Simulation summary

At the DFT (PBEsol) level, Cu$_{2}$HgZrS$_{2}$Te$_{2}$ (space group C2) (remark: doubtful: the gap is so narrow that the bands may be inverted) shows an average electron effective mass of 0.32 mₑ.

According to r2SCAN+rVV10, BaTa$_{2}$Se$_{6}$ (space group P$\bar{3}$1m) has an average electron effective mass of 1.70 mₑ.

At the DFT (r2SCAN) level, CaZn$_{3}$O$_{4}$ (space group Cm) shows an average electron effective mass of 0.27 mₑ.

At the DFT (r2SCAN) level, Li$_{2}$CN$_{2}$ (space group I4/mmm) (biaxially strained by -1% in the (001) plane) shows an average electron effective mass of 0.72 mₑ.